DFT results

* Ag3AuO2 [R-3m]: r²SCAN + SOC valence-band spin-splitting energy 0.00 meV, α (VB spin splitting) 0.00 eV Å, magnitude of the conduction-band spin splitting 0.00 meV, linear spin-splitting coefficient of the conduction band 0.00 eV Å